r2SCAN+rVV10 predicts that BiSF (Pnma) has a ΔE_hull of 3 meV/atom, an E_coh of 3.61 eV/atom, a density of 7.71 g/cm3 and a formation energy with SOC of -1.303 eV/atom.
r2SCAN+rVV10 predicts that Tl2GaPaCl8 (P2/m) has a ΔE_hull of 143 meV/atom, an E_coh of 3.66 eV/atom, a density of 4.10 g/cm3 and a formation energy with SOC of -1.545 eV/atom.